Computed values

cubic RhRuFeTi (F-43m, #216) by r²SCAN -> energy above hull 32 meV/atom, cohesive energy 5.78 eV/atom, states at Fermi level 0.24 per eV per atom, unenhanced Sommerfeld coefficient 2.28 mJ/(mol K²), density 9.19 g/cm³
La4BiSb2Se (P2/m) by r2SCAN+rVV10 -> energy above hull 10 meV/atom, cohesive energy 5.12 eV/atom, states at Fermi level 0.30 per eV per atom, unenhanced Sommerfeld coefficient 5.60 mJ/(mol K²), density 6.73 g/cm³, formation energy with spin-orbit coupling -1.653 eV/atom